DFT results

formula  space group  functional  result
Y3GaO6  Cmc21  PET-MAD-S 1.6+D3(BJ) (machine-learned potential)  volume of the conventional unit cell (40 atoms) 526.2 Å³
Sc2PdAg  Fm-3m  AM05  volume of the conventional unit cell (16 atoms) 293.5 Å³